Mg6AgGa2 (space group C2/m) / r2SCAN / second-order elastic constant C44 11.4 GPa / second-order elastic constant C55 12.1 GPa / second-order elastic constant C66 17.6 GPa / second-order elastic constant C15 11.3 GPa / second-order elastic constant C25 -10.6 GPa / second-order elastic constant C35 0.2 GPa
RbICl6 (space group C2/c) / r2SCAN+rVV10 / second-order elastic constant C44 7.9 GPa / second-order elastic constant C55 7.8 GPa / second-order elastic constant C66 7.4 GPa / second-order elastic constant C15 -0.7 GPa / second-order elastic constant C25 -0.2 GPa / second-order elastic constant C35 1.9 GPa
inverse perovskite La3InO / r2SCAN+rVV10 / second-order elastic constant C11 133 GPa / second-order elastic constant C12 42.5 GPa / second-order elastic constant C44 39.1 GPa
Sc3GeN (space group Cmcm) / r2SCAN / second-order elastic constant C44 92.1 GPa / second-order elastic constant C55 92.6 GPa / second-order elastic constant C66 85.4 GPa
YMgPd4Al2 (space group R-3m) / r2SCAN / second-order elastic constant C11 198 GPa / second-order elastic constant C12 99.2 GPa / second-order elastic constant C13 89.8 GPa / second-order elastic constant C33 107 GPa / second-order elastic constant C44 41.5 GPa / second-order elastic constant C14 -15.7 GPa
La2RhIrB2N2 (space group P-4m2) / r2SCAN / second-order elastic constant C11 255 GPa / second-order elastic constant C12 145 GPa / second-order elastic constant C13 136 GPa / second-order elastic constant C33 315 GPa / second-order elastic constant C44 72.3 GPa / second-order elastic constant C66 118 GPa
Ti3Pt2Ga (space group P4/mmm) / r2SCAN / second-order elastic constant C11 336 GPa / second-order elastic constant C12 58.0 GPa / second-order elastic constant C13 115 GPa / second-order elastic constant C33 277 GPa / second-order elastic constant C44 111 GPa / second-order elastic constant C66 52.0 GPa
CaNiCu (space group Imma) / r2SCAN / second-order elastic constant C44 45.1 GPa / second-order elastic constant C55 44.5 GPa / second-order elastic constant C66 29.5 GPa
TiNiRuIr (space group Pmmm) / r2SCAN / second-order elastic constant C11 339 GPa / second-order elastic constant C12 223 GPa / second-order elastic constant C13 220 GPa / second-order elastic constant C22 400 GPa / second-order elastic constant C23 175 GPa / second-order elastic constant C33 418 GPa
Ba(OCN)I (space group Pnma) / r2SCAN / second-order elastic constant C11 43.4 GPa / second-order elastic constant C12 19.4 GPa / second-order elastic constant C13 19.0 GPa / second-order elastic constant C22 47.2 GPa / second-order elastic constant C23 23.0 GPa / second-order elastic constant C33 56.9 GPa
Zn(HSO4)2 (space group P2_1/c) / r2SCAN / second-order elastic constant C44 21.0 GPa / second-order elastic constant C55 16.7 GPa / second-order elastic constant C66 30.7 GPa / second-order elastic constant C15 3.2 GPa / second-order elastic constant C25 2.1 GPa / second-order elastic constant C35 -2.6 GPa
Sb3O4F (space group Cc) / r2SCAN+rVV10 (remark: elastically unstable) / second-order elastic constant C44 22.4 GPa / second-order elastic constant C55 13.7 GPa / second-order elastic constant C66 -8.0 GPa / second-order elastic constant C15 0.5 GPa / second-order elastic constant C25 -0.6 GPa / second-order elastic constant C35 -8.5 GPa
Zr6PtAl2 (space group P-62m) / r2SCAN / second-order elastic constant C11 193 GPa / second-order elastic constant C12 83.9 GPa / second-order elastic constant C13 73.1 GPa / second-order elastic constant C33 180 GPa / second-order elastic constant C44 58.6 GPa
Ti3ZnCN (space group P-3m1) / r2SCAN / second-order elastic constant C11 361 GPa / second-order elastic constant C12 84.1 GPa / second-order elastic constant C13 81.9 GPa / second-order elastic constant C33 274 GPa / second-order elastic constant C44 96.7 GPa / second-order elastic constant C14 -1.4 GPa
Y2MgAu2 (space group P4/mbm) / r2SCAN / second-order elastic constant C11 99.0 GPa / second-order elastic constant C12 73.5 GPa / second-order elastic constant C13 68.4 GPa / second-order elastic constant C33 107 GPa / second-order elastic constant C44 23.0 GPa / second-order elastic constant C66 29.2 GPa
Sr2Rh5Zn5 (space group Pmmm) / r2SCAN / second-order elastic constant C11 222 GPa / second-order elastic constant C12 94.4 GPa / second-order elastic constant C13 69.2 GPa / second-order elastic constant C22 181 GPa / second-order elastic constant C23 66.0 GPa / second-order elastic constant C33 182 GPa
CoCu2 (space group Cmcm) / r2SCAN / second-order elastic constant C44 41.6 GPa / second-order elastic constant C55 64.3 GPa / second-order elastic constant C66 51.3 GPa
Ho3Al2 (space group P4_2/mnm) / r2SCAN / second-order elastic constant C11 109 GPa / second-order elastic constant C12 47.1 GPa / second-order elastic constant C13 39.6 GPa / second-order elastic constant C33 109 GPa / second-order elastic constant C44 46.9 GPa / second-order elastic constant C66 50.7 GPa
Mg2Nb2O7 (space group C2/m) / r2SCAN / second-order elastic constant C11 227 GPa / second-order elastic constant C12 93.9 GPa / second-order elastic constant C13 93.0 GPa / second-order elastic constant C22 117 GPa / second-order elastic constant C23 72.7 GPa / second-order elastic constant C33 190 GPa
Co3Sb(PO4)4 (space group Pm) / r2SCAN+U / second-order elastic constant C11 126 GPa / second-order elastic constant C12 13.7 GPa / second-order elastic constant C13 35.3 GPa / second-order elastic constant C22 144 GPa / second-order elastic constant C23 9.6 GPa / second-order elastic constant C33 127 GPa
orthorhombic PbO / r2SCAN+rVV10 / second-order elastic constant C44 41.6 GPa / second-order elastic constant C55 11.8 GPa / second-order elastic constant C66 2.7 GPa
ScIn3S6 (space group P21/m) / r2SCAN / second-order elastic constant C44 14.4 GPa / second-order elastic constant C55 36.6 GPa / second-order elastic constant C66 26.9 GPa / second-order elastic constant C15 6.2 GPa / second-order elastic constant C25 2.9 GPa / second-order elastic constant C35 10.8 GPa
Ta14NbRh (space group Cmmm) / r2SCAN / second-order elastic constant C44 62.6 GPa / second-order elastic constant C55 64.4 GPa / second-order elastic constant C66 58.9 GPa
Cu2AlGeTe4 (space group I-42m) / r2SCAN+rVV10 / second-order elastic constant C11 71.1 GPa / second-order elastic constant C12 44.3 GPa / second-order elastic constant C13 45.1 GPa / second-order elastic constant C33 68.7 GPa / second-order elastic constant C44 21.9 GPa / second-order elastic constant C66 12.3 GPa